{"formula": "Mg3V5O4(BO3)4", "sg": "P1", "xc": "r²SCAN+U", "largest spin moment within a sphere [μB]": 1.99}